- delafossite-type CuTaN2: DFT-r2SCAN gap slope with pressure -9.3 meV/GPa, calculated gap slope with log volume 2.03 eV, calculated least direct gap slope with log volume 1.64 eV, hydrostatic bulk modulus 217 GPa
- trigonal Cs2AmBr6 in P-3m1: r2SCAN+rVV10 sizes of spin moments (with spin-orbit coupling, Am) 5.11 μB, net spin moment (with spin-orbit coupling) 4.89 μB per formula unit
- half-Heusler ZrRhBi, -2% biaxial strain in the (001) plane: DFT-HSE06 calculated band gap 1.31 eV
- rhombohedral Sc2AsP in R-3m: DFT (LDA) bulk modulus 105 GPa
- film of Pt2Si(101) (I4/mmm) on TeO2(100) (P41212): r2SCAN+rVV10 with HSE06 band edges (remark: this method failed a lab check: a barrier's change between two metals on one substrate) electron barrier 1.87 eV, hole barrier 2.25 eV
- HgSnSe3 in C222: r2SCAN+rVV10 net magnetic moment 0.00 μB/atom
- (SnO2)0.5(SiO2)0.3(WO3)0.2 glass: r2SCAN+rVV10 (remark: a learned potential made the glass) electronic dielectric constant 3.34, static dielectric constant 9.70
- tetragonal ErCrCoSi2 in P4/nmm: PBEsol+DMFT at 600 K with a fixed double counting (remark: 4f levels left out) magnetic ions' share of the states at the poorer edge of the gap by DMFT, taken as 0 if there is no gap or a wide band sets it 0.00 %
- (40-1) monoclinic Nb2PdSe6 surface in C2/m, top layer Se, then Se, Nb, Se and Pd: r2SCAN+rVV10 work function 5.45 eV
- monoclinic Rb2NaMnO4 in P21/m: r2SCAN+U shear modulus 15.7 GPa, Young's modulus 41.0 GPa, Poisson ratio 0.30, density 3.75 g/cm³, hydrostatic bulk modulus 33.7 GPa, universal anisotropy index 2.5
- monoclinic CaCoN3 in C2/m: DFT-r2SCAN net magnetic moment 0.00 μB/atom
- triclinic C23H18Ag2N12 in P1: r2SCAN + spin-orbit coupling valence spin splitting 0.00 meV, conduction spin splitting 0.00 meV